Computed values

Calculations on CaCoNi2 (R-3m) with r2SCAN yield a total magnetic moment per formula unit of 2.61 μB.

Calculations on URu2Si2 (I4/mmm, #139) with HISS (remark: not the ground state) yield a total spin moment of 2.02 μB/formula unit.

Calculations on PbP (P-6m2, #187) with r2SCAN yield a magnetic moment of 0.00 μB/formula unit.

With r2SCAN, we obtain for CsPb2Nb3O10 (Pmc21, #26) a net magnetisation per formula unit of 0.00 μB.